Simulation summary

[r2SCAN] Ni7 P4 Y3 [C2/m]: elastic stiffness constant C44 = 94.6 GPa, elastic stiffness constant C55 = 69.7 GPa, elastic stiffness constant C66 = 96.9 GPa, elastic stiffness constant C15 = 3.4 GPa, elastic stiffness constant C25 = -2.0 GPa, elastic stiffness constant C35 = 19.7 GPa
[r2SCAN] Ga3 Ge2 Rh1 Y3 [P-62m]: elastic stiffness constant C11 = 154 GPa, elastic stiffness constant C12 = 56.0 GPa, elastic stiffness constant C13 = 63.7 GPa, elastic stiffness constant C33 = 196 GPa, elastic stiffness constant C44 = 87.7 GPa
[r2SCAN] Au1 Ga4 Ni3 Y2 [P-4m2]: elastic stiffness constant C11 = 158 GPa, elastic stiffness constant C12 = 86.1 GPa, elastic stiffness constant C13 = 106 GPa, elastic stiffness constant C33 = 162 GPa, elastic stiffness constant C44 = 51.8 GPa, elastic stiffness constant C66 = 29.5 GPa
[r²SCAN+U] ZnSc2VO6 [P1]: elastic stiffness constant C44 = 65.9 GPa, elastic stiffness constant C55 = 60.5 GPa, elastic stiffness constant C66 = 82.9 GPa, elastic stiffness constant C14 = -14.7 GPa, elastic stiffness constant C15 = -8.7 GPa, elastic stiffness constant C16 = -1.7 GPa
[r²SCAN+U] F5 Fe1 Y1 [C2/c]: elastic stiffness constant C46 = -8.8 GPa
[r2SCAN] La4 Ni3 Zn1 [Pmm2]: elastic stiffness constant C11 = 69.0 GPa, elastic stiffness constant C12 = 36.9 GPa, elastic stiffness constant C13 = 47.5 GPa, elastic stiffness constant C22 = 78.1 GPa, elastic stiffness constant C23 = 47.3 GPa, elastic stiffness constant C33 = 50.7 GPa
[r²SCAN+U] Ni1 O3 Pd1 [Imm2]: elastic stiffness constant C11 = 313 GPa, elastic stiffness constant C12 = 63.2 GPa, elastic stiffness constant C13 = 121 GPa, elastic stiffness constant C22 = 402 GPa, elastic stiffness constant C23 = 69.8 GPa, elastic stiffness constant C33 = 224 GPa
[r2SCAN] As2 Au1 Sn1 [C2/m]: elastic stiffness constant C44 = 36.7 GPa, elastic stiffness constant C55 = 37.6 GPa, elastic stiffness constant C66 = 34.3 GPa, elastic stiffness constant C15 = 34.3 GPa, elastic stiffness constant C25 = -17.0 GPa, elastic stiffness constant C35 = 7.0 GPa